Computed values

compound  symmetry  theory  remark  result
Na2HPO4  P21  DFT (r2SCAN)  -  magnetic moment per formula unit 0.00 μB
Li₂UBr₆  C2/m  r²SCAN+SOC  -  net moment per formula unit 1.93 μB
HfV₄S₅Se₅  P3m1  PBE+D3(BJ)  doubtful; another spin order may be lower  total magnetic moment 3.52 μB/formula unit
CrAu₅  Cmmm  DFT-PBEsol  -  net magnetic moment 0.00 μB per formula unit
γ-Mg₂GeO₄  -  DFT (r2SCAN)  -  total magnetic moment 0.00 μB per formula unit
Hf₂SnO₅  Pca2₁  r²SCAN+rVV10  -  total magnetic moment 0.00 μB/formula unit
MgCN₂  R3̄m  r²SCANh  -  net magnetic moment per f.u. 0.00 Bohr magnetons
V3Cr5Ag2  P4mm  DFT (r2SCAN)  the magnetic order is undecided  net moment 1.38 μB/formula unit
ScLaBiRuO6  R3  r²SCAN+rVV10  another spin order may be lower  magnetic moment 1.0 μB per formula unit
SrAu₄S₃  R3̄c  r²SCAN+rVV10  -  magnetic moment 0.00 μB/formula unit
RuInO₄  P2/c  HSEsol  not the ground state  magnetic moment per formula unit 3.0 μB
Pt₄NiAl₂Co₃  Amm2  DFT-PBEsol  another spin order may be lower  magnetic moment 5.49 μB/formula unit